Calculated properties

r2SCAN+rVV10 predicts that HP3-silicon(IV) sulfide has a cell volume (Z = 4) of 260.4 Å³.